Ge1 Mg1 Na2 Te4 [I-4]; Meep, on r2SCAN with the gap of HSE06; polarization extinction ratio (PER) of the wire grid at 248 nm 49.0 dB; WGP transmittance at 248 nm 41 %
Hf1 Ir1 Pt1 Sb2 Sc1 [R3m]; Meep, on r2SCAN+rVV10 with the gap of HSE06; polarization extinction ratio (PER) of the wire grid at 248 nm 41.1 dB; WGP transmittance at 248 nm 40 %
Li2HfMoO6 [R3], gap: HSE06, wavelength: 248, period: 100, width: 30, height: 150; an index that was given by hand (remark: with an index that was given by hand); polarization extinction ratio (PER) of the wire grid at 248 nm 61.0 dB; WGP transmittance at 248 nm 41 %; 248 nm refractive index (RI) of the film 2.77; imaginary part of the film's refractive index at 248 nm 1.57
HfVBr6 [P-31m]; Meep, on r2SCAN+U with the gap of HSE06; polarization extinction ratio (PER) of the wire grid at 248 nm 14.2 dB; WGP transmittance at 248 nm 61 %
AgCuHgSiS4 [I-4]; Meep, on r2SCAN+rVV10 with the gap of HSE06; polarization extinction ratio (PER) of the wire grid at 248 nm 37.8 dB; WGP transmittance at 248 nm 38 %
LaAgHg5 [P4/mmm]; Meep, on r2SCAN; polarization extinction ratio (PER) of the wire grid at 248 nm 14.6 dB; WGP transmittance at 248 nm 39 %
Bi4 Cl2 O4 Se1 [I4/mmm]; Meep, on r2SCAN with the gap of HSE06; polarization extinction ratio (PER) of the wire grid at 248 nm 44.9 dB; WGP transmittance at 248 nm 36 %